When GdPtCu4 (space group F-43m) is calculated with GGA-PBE, the cell volume V is 358.1 Å³ and the number of atoms in the cell is 24.
We ran r2SCAN+rVV10 on Cs2CaTe2 (space group Ibam) and found that its cell volume V is 981.6 Å³, its number of atoms in the cell is 20 and its volume per atom is 49.08 Å³.
We ran r²SCAN on FeCo3Ni3 (space group R3) and found that its cell volume V (hexagonal axes, Z = 3) is 226.0 Å³ and its volume per atom is 10.76 Å³.
When ordered WSe1.75S0.25 (space group Cm) is calculated with PBE+D3(BJ), the cell volume V (24 atoms) is 469.6 Å³.
When ordered Ga0.6Al0.4P (space group R3m) is calculated with r²SCAN, the cell volume V (hexagonal axes, 30 atoms) is 609.8 Å³.
When Hf3TaSe8 (space group P-3m1) is calculated with rev-vdW-DF2, the cell volume V (Z = 1) is 289.1 Å³.
We ran r²SCAN on ScZrCoNi (space group F-43m) and found that its cell volume V is 257.8 Å³ and its number of atoms in the cell is 16.
We ran GGA-PBE on NiAl2 (space group P-3m1) and found that its cell volume V is 41.70 Å³ and its number of formula units Z is 1.
We ran HSE on Nb3V2 (space group Fmmm) (remark: doubtful: it relaxed to a cell whose proportions differ from the given one's by over 8%) and found that its cell volume V (20 atoms) is 320.1 Å³ and its volume per atom is 16.00 Å³.
When Pd2Rh2Ni (space group Cm) is calculated with SevenNet-l3i5 (machine-learned potential), the cell volume V is 142.1 Å³, the number of formula units Z is 2 and the volume per atom is 14.21 Å³.
We ran PET-OMat-S+D3(BJ) (machine-learned potential) on In2Ga4AlAs7 (space group Imm2) and found that its cell volume V is 684.4 Å³ and its number of atoms in the cell is 28.
We ran r2SCAN+rVV10 on SnBiS (space group C2/m) and found that its cell volume V (Z = 4) is 361.6 Å³.
We ran PET-MAD-S 1.6 (machine-learned potential) on CdHgPb3Se5 (space group Imm2) and found that its cell volume V is 706.6 Å³ and its number of formula units Z is 2.
When TaVS5 (space group I4mm) is calculated with PET-MAD-S 1.6 (machine-learned potential), the cell volume V (Z = 2) is 442.6 Å³.
We ran MACE-MPA-0 (machine-learned potential) on Sc3NO3 (space group P2_1/m) and found that its cell volume V (14 atoms) is 164.1 Å³.
When D024 HfPd3 (space group P6_3/mmc) is calculated with GGA-PBE, the cell volume V (Z = 4) is 257.7 Å³.
We ran r2SCAN-L on Hf3Sn (space group Pm-3m) and found that its cell volume V (4 atoms) is 86.20 Å³.
We ran r²SCAN on lithium gallium oxide (space group Pna2_1) and found that its cell volume V (Z = 4) is 172.0 Å³.
When cesium hexafluoroplatinate(IV) (space group Fm-3m) is calculated with HSE, the cell volume V is 771.7 Å³ and the number of atoms in the cell is 36.
We ran GGA-PBE on ordered Ge0.5Si0.5O2 (space group C222_1) and found that its cell volume V is 768.6 Å³ and its number of atoms in the cell is 48.
We ran r2SCAN+SOC on ordered In0.75Ga0.25P0.75Sb0.25 (space group R3m) and found that its cell volume V (hexagonal axes) is 635.1 Å³ and its number of atoms in the cell is 24.
We ran r2SCAN+rVV10 on Mg3HgTe4 (space group R3m) and found that its cell volume V (hexagonal axes) is 809.5 Å³ and its number of formula units Z is 3.
When Ti6WO12 (space group R-3) is calculated with r²SCAN, the cell volume V (hexagonal axes, Z = 3) is 587.6 Å³.
When SnSi2 (space group I-4m2) is calculated with AM05, the cell volume V is 297.6 Å³, the number of formula units Z is 4 and the volume per atom is 24.80 Å³.
When PdNi3Si4 (space group Amm2) is calculated with GGA-PBEsol, the cell volume V is 192.0 Å³ and the number of formula units Z is 2.
We ran HSE on Sc2PdAg (space group Immm) and found that its cell volume V is 152.4 Å³, its number of formula units Z is 2 and its volume per atom is 19.05 Å³.
When palmierite (potassium lead sulfate) is calculated with GGA-PBE, the cell volume V (hexagonal axes) is 580.3 Å³ and the number of formula units Z is 3.
We ran EAM (force field) on Fe3AuNi8 (space group Pmmm) and found that its cell volume V is 138.8 Å³ and its number of formula units Z is 1.
We ran r2SCAN+D3(BJ) on C10H7P3 (space group P-1) and found that its cell volume V (Z = 2) is 493.8 Å³.
We ran LDA on BaZn5 (space group P6/mmm) and found that its cell volume V is 116.0 Å³, its number of formula units Z is 1 and its volume per atom is 19.33 Å³.
When Na2YSbO4 (space group P2/m) is calculated with SevenNet-l3i5 (machine-learned potential), the cell volume V is 115.2 Å³, the number of atoms in the cell is 8 and the volume per atom is 14.40 Å³.
When PtSi2O6 (space group P4_2/mnm) is calculated with r²SCAN, the cell volume V is 158.2 Å³ and the number of atoms in the cell is 18.